DFT results

Q: What does r2SCAN+rVV10 give for C6H17NO2P2 [P-1]?
A: The elastic constant (C45) is 0.7 GPa, the elastic constant (C46) is -0.8 GPa and the elastic constant (C56) is 0.3 GPa.

Q: What does r²SCAN give for Fe₅HfZr₄ [P4/mmm]?
A: The log moment slope with log volume is 3.51 and the hydrostatic bulk modulus is 129 GPa.

Q: What does r²SCAN give for BaCuScSe₃ [Cmcm]?
A: The electronic permittivity is 7.72, the ionic permittivity is 11.0, the refractive index is 2.78, the birefringence is 0.308, the reflectance below the gap is 0.222 and the electronic polarisability is 23.9 Å³ per formula unit.

Task: estimate the r²SCAN result for Mn₂Zr [R-3m].
Answer: mean surface energy of the equilibrium shape 1.894 J/m², share of the equilibrium shape on its main form of face 33 %, flatness of the equilibrium shape 1, elongation of the equilibrium shape 1.06, sphericity of the equilibrium shape 0.96 and formation energy of a 5 nm particle 0.107 eV per atom

Task: estimate the r²SCAN result for MgNi₂Ru₆Sc₃ [R3m].
Answer: density of states within about 0.4 eV of the Fermi level 0.783 states/eV per atom

Task: estimate the r²SCAN result for CuLa₂Se₅Ti [Cmc2₁].
Answer: field gradient Vzz (Cu) 4.02 ×10²¹ V/m², field gradient's asymmetry (Cu) 0.25, quadrupole coupling size (Cu) 21.4 MHz, highest NQR line (Cu) 10.8 MHz, field gradient Vzz (Ti) 2.79 ×10²¹ V/m² and field gradient's asymmetry (Ti) 0.17

Q: What does r²SCAN give for AlIr₄MgSc₂ [P4/mmm]?
A: The states at Fermi level with spin-orbit coupling is 0.29 per eV per atom and the cohesive energy with spin-orbit coupling is 5.77 eV/atom.

Task: estimate the r2SCAN+rVV10 result for Ba₃In₂O₆(001) on a PdSe₂(001) substrate.
Answer: work of separation 0.464 J/m², shortest distance across 2.71 Å and interface dipole -0.967 eV

Q: What does r²SCAN give for Ir₅MoNb₄ [P4/mmm]?
A: The resistivity times mean free path along worst axis is 8.84 ×10⁻¹⁶ Ω m².

Task: estimate the r²SCAN result for Na₃S₆Sm₂Tm [C2/m].
Answer: electron mass (along a) 0.50 m_e, electron mass (along b) 0.50 m_e and electron mass (normal to the ab plane) 0.72 m_e

Q: What does r2SCAN with HSE06 band edges give for N on O's site in LaTa3O9 [C2/m] (site 8j at 0.01 0.24 0.77, in the growth that favours it most) (remark: further charges may be stable)?
A: The formation energy with Fermi level in mid gap is 2.21 eV.

Task: estimate the GGA-PBEsol result for Hg3BeS4 [Amm2] (remark: without LO-TO splitting).
Answer: highest zone-center phonon frequency 487 cm⁻¹

Q: What does r²SCAN give for ErPtSn [P-62m]?
A: The interband ε2 (0.5 eV) is 8.3, the interband ε2 (0.75 eV) is 6.7, the interband ε2 (1 eV) is 13, the interband ε2 (1.25 eV) is 22, the interband ε2 (1.5 eV) is 29 and the interband ε2 (2 eV) is 22.

Q: What does r²SCAN give for AuO₂Pd [P6₃/mmc]?
A: The volume is 13.5 Å³ per atom.

Q: What does HSE06 give for AsCs₂Mg₂Sb [P4mm]?
A: The calculated band gap is 1.53 eV.

Q: What does r2SCAN + SOC give for As₂O₆TiZn [Pm]?
A: The valence spin splitting is 0.00 meV and the conduction spin splitting is 23 meV.

Task: estimate the HSE06 result for TaFeCoSi [F-43m].
Answer: volume 12.4 Å³ per atom

Q: What does r²SCAN give for B₂Mg₂NbRh₅ [P4/mbm]?
A: The mean Bader basin volume (Mg) is 5.4 Å³, the mean Bader basin volume (Nb) is 12.8 Å³, the mean Bader basin volume (Rh) is 18.9 Å³ and the mean Bader basin volume (B) is 7.7 Å³.

Task: estimate the r2SCAN with HSE06 band edges result for a Li atom occupying a Mg lattice site in MgO₄Se [Cmcm] (host decomposition products as atomic reservoirs) (remark: further charges may be stable).
Answer: formation energy with Fermi level at valence band top (charge 0) 1.52 eV and formation energy with Fermi level at valence band top (charge -1) 3.17 eV

Q: What does r²SCAN give for Ga₃GeLa₂Zn₄ [P-4m2]?
A: The electrons per atom (filled shells, La 5d) is 2.4, the band centre from the Fermi level (filled shells, La 5d) is -2.45 eV, the electrons per atom (filled shells, La 4f) is 0.2, the band centre from the Fermi level (filled shells, La 4f) is -1.58 eV, the electrons per atom (filled shells, Zn 3d) is 9.9 and the band centre from the Fermi level (filled shells, Zn 3d) is -7.63 eV.

Q: What does r2SCAN shifted to the HSE06 gap give for CaH₅Sc [C2/c]?
A: The calculated onset above band gap is 1.59 eV, the onset of direct absorption at 10 per μm is 4.21 eV, the direct absorption at 589 nm is 0.00 per μm and the efficiency of an ideal solar cell 0.5 μm thick by direct absorption is 0.7 %.

Q: What does r²SCAN give for Pd2NiAl [Fm-3m]?
A: The net magnetic moment is 0.00 μB per atom.

Task: estimate the HSE06 + SOC result for LiSi₃Sr₂ [Fddd].
Answer: undoped carriers of each sign (300 K) 2.9e+19 per cm³, undoped carriers of each sign (600 K) 8.8e+19 per cm³ and undoped carriers of each sign (900 K) 1.8e+20 per cm³

Task: estimate the r²SCAN result for F₆MgRb₂Sn [Fm-3m].
Answer: mean Bader charge (Rb) 0.90 e, mean Bader charge (Mg) 1.79 e, mean Bader charge (Sn) 1.65 e and mean Bader charge (F) -0.87 e

Task: estimate the r2SCAN+rVV10 result for Cl₄HgNb [P4/mcc].
Answer: states at Fermi level with spin-orbit coupling 0.08 per eV per atom

Task: estimate the HSE06, on the structure from r2SCAN+U, of the electrons alone, at long wavelengths result for CaCu₃O₁₂Sn₄ [Im-3].
Answer: refractive index 2.059 and birefringence 0.000

Q: What does r²SCAN give for La₄Ni₂Zn₃ [C2/m]?
A: The absorption of a small sphere in water (400 to 700 nm) is 18 μm²/μm³ and the absorption of a small sphere in water (700 to 1350 nm) is 5.0 μm²/μm³.

Task: estimate the r²SCAN result for CuNiS₂ [Cmc2₁].
Answer: elastic constant (C44) 43.9 GPa, elastic constant (C55) 17.8 GPa and elastic constant (C66) 4.7 GPa

Q: What does r2SCAN+rVV10 give for F₈Sn₂Zr [C2/m]?
A: The hole density of states mass is 2.0 m_e, the effective density of valence states at 300 K is 7.1e+19 per cm³ and the distance to the next valence band is 1.25 eV.

Q: What does r2SCAN+rVV10 give for Al2GeSb2 [Pmm2]?
A: The formation energy is -0.16 eV per atom.

Q: What does PET-MAD-S 1.6 (machine-learned potential) give for C₆Ta₅V [C2/m]?
A: The volume is 10.8 Å³ per atom.

Task: estimate the r2SCAN shifted to the HSE06 gap result for F₈GaKSn₂ [P-1].
Answer: refractive index at 589 nm (at 33° from b) 1.61, refractive index at 589 nm (at 12° from a) 1.64 and refractive index at 589 nm (at 49° from c) 1.65